First-principles data

YAB (YAl3(BO3)4) in R32, #155 by DFT-r2SCAN → Fröhlich binding energy for holes 1095 meV, Fröhlich binding energy for electrons 495 meV